1. ScGa₇N₈ (No. 8), V_N center, Wyckoff position 2a (0.76, 0, 0.65): r²SCAN with HSE06 band edges (remark: further charges may be stable) emission bandwidth at 300 K for electron capture by a center of charge +2 0.52 eV
2. PtVTe₅ (No. 63): r²SCAN+rVV10 volume per atom 26.8 Å³ per atom
3. Zr3TiSn2 (Ibam): r2SCAN meta-GGA DOS at E_F 0.58 per eV per atom
4. MgRu₂O₈ (No. 1): HSE06 hybrid DFT calculated band gap 0.58 eV
5. nickel(II) metavanadate (No. 15): r²SCAN+U stiffness matrix element C11 121 GPa, stiffness matrix element C12 53.2 GPa, stiffness matrix element C13 51.6 GPa, stiffness matrix element C22 100 GPa, stiffness matrix element C23 43.6 GPa, stiffness matrix element C33 125 GPa
6. rutile tin(IV) oxide (No. 136), F_O–Ga_Sn pair: HSE06 hybrid DFT binding energy of the complex ((F_O-Ga_Sn)• formed from F_O• + Ga_Sn×, > 0 is attractive) 0.49 eV, binding energy of the complex ((F_O-Ga_Sn)× formed from F_O• + Ga_Sn′, > 0 is attractive) 0.79 eV
7. Ta₃Pd₇Au₂ (No. 139): r2SCAN meta-GGA imaginary part of the interband dielectric function at 3 eV 26, imaginary part of the interband dielectric function at 5 eV 9.9
8. YScRuAg (No. 99): DFT (PBEsol) volume per atom 19.3 Å³ per atom
9. Sc3Sb2P (Fddd): r2SCAN meta-GGA EFG tensor eigenvalue V_zz for P 0.44 ×10²¹ V/m², η_Q(P) 0.63
10. spinel ZnSc₂O₄, V_Zn center, at the allowed chemical potentials that minimize its formation energy: r²SCAN with HSE06 band edges formation energy ΔE_f with the Fermi level at the center of the bandgap 2.14 eV
11. Li₂Ba₆Zn(001) (No. 69): DFT-LDA surface energy per unit area 0.40 J/m2
12. ZrPdZn₄ (No. 191): r2SCAN meta-GGA ε_1 at 633 nm 0.36, imaginary part of the dielectric function at 633 nm 15
13. BeHgZnTe₃(010) (No. 44), film 8.5 angstroms in thickness: TPSS surface electron affinity χ 3.59 eV
14. HfGa₃ (No. 139): r2SCAN meta-GGA imaginary part of the interband dielectric function at 0.5 eV 40, imaginary part of the interband dielectric function at 0.75 eV 25, imaginary part of the interband dielectric function at 1 eV 27, imaginary part of the interband dielectric function at 1.25 eV 31, imaginary part of the interband dielectric function at 1.5 eV 29, imaginary part of the interband dielectric function at 2 eV 36
15. Rb₃LuBr₆ (No. 148): r2SCAN meta-GGA min. optical phonon freq. at Γ (imag. as negative) 34.22 1/cm, one-third of the trace of the high-frequency dielectric tensor 2.601, direction-averaged n(0) 1.613, refractive index difference n_e − n_o 0.011
16. LiNbO₂(0001) [P6₃/mmc] with a MoO₂(100) [P2₁/c] overlayer: r²SCAN+rVV10 (remark: this method failed a lab check: work of separation) work of separation 1.28 J/m2
17. Hg₄SSe₂Te (No. 65): LDA+U electronic DOS in a window of about ±0.2 eV centered on the Fermi energy 0.523 states/eV per atom
18. a-Al₀.₅Ti₀.₅O₁.₇₅: r²SCAN with HSE06's shift (remark: a learned potential made the glass) calculated Tauc gap energy E_T 4.129 eV, index of refraction (n) for 633 nm light 2.106
19. CdHgSe₂ (No. 160): PET-OMat-S+D3(BJ) (machine-learned potential) bulk elastic modulus 48 GPa
20. YGG (No. 230): HSE06 hybrid DFT net spin moment 0.00 μB/atom
21. orthorhombic silver indium disulfide: r2SCAN meta-GGA energy offset between the first and second valence bands 0.00 eV
22. La2GeCl2 (R-3m): r²SCAN+rVV10 bulk elastic modulus 27 GPa
23. FeIr₃Al₄ (No. 123): r2SCAN meta-GGA lightness (L*) 73, color coordinate a* -1, CIELAB b* 5, chroma C* 5
24. HfFe₄Ni₁₅ (No. 123): r²SCAN + SOC spin magnetisation 1.12 T